r2SCAN run on Ti3GeC (Cmcm) finished: volume of the unit cell = 277.0 Å³, number of atoms in the cell = 20
r2SCAN run on IrTe₂ (iridium ditelluride) (C2/m) finished: volume of the unit cell (Z = 6) = 436.5 Å³
r2SCAN run on Cu8Os(BC2N2)(BC4N4)7(CN)N (P1) finished: volume of the unit cell (Z = 1) = 1254 Å³
r2SCAN run on Cu₆InPt (P6̄m2) finished: volume of the unit cell (Z = 1) = 105.0 Å³
r2SCAN run on Ag₂O₆RuTa (C2/c) finished: volume of the unit cell (40 atoms) = 538.0 Å³
PET-OMat-S (machine-learned potential) run on Ag₂Au₉Cu (Cmmm) finished: volume of the unit cell = 418.2 Å³, number of formula units Z = 2
MACE-MPA-0 (machine-learned potential) run on HfNbO₈Zr₂ (Pmm2) finished: volume of the unit cell (12 atoms) = 136.8 Å³, volume per atom = 11.40 Å³
PET-MAD-S 1.6+D3(BJ) (machine-learned potential) run on SiI₄ (silicon(IV) iodide) (I4̄2m) finished: volume of the unit cell = 421.2 Å³, number of formula units Z = 2
PBEsol run on MoN₂Nb (P3̄m1) finished: volume of the unit cell (4 atoms) = 40.73 Å³
r2SCAN run on Li₂NaPS₄ (I4̄2m) finished: volume of the unit cell (16 atoms) = 319.7 Å³, volume per atom = 19.98 Å³
r²SCAN+D3(BJ) run on GaVO₄ (gallium orthovanadate) (I4₁/a) (remark: doubtful: it relaxed to a cell whose proportions differ from the given one's by over 8%) finished: volume of the unit cell = 271.1 Å³, number of formula units Z = 4
r2SCAN run on RbReF6 (R-3) finished: volume of the unit cell (hexagonal axes, 24 atoms) = 383.5 Å³
PBE+D3(BJ) run on GaIn₃Se₃Te (P3m1) finished: volume of the unit cell = 235.6 Å³, number of formula units Z = 1, volume per atom = 29.45 Å³
PBE run on ordered Zr₀.₅Hf₀.₅O₂ (P4̄m2) finished: volume of the unit cell (6 atoms) = 68.30 Å³
rVV10 run on TiSn2Se6 (C2/m) finished: volume of the unit cell (18 atoms) = 462.5 Å³
PET-OMAD-S (machine-learned potential) run on NiAs-type scandium monotelluride (P6₃/mmc) finished: volume of the unit cell (Z = 2) = 98.16 Å³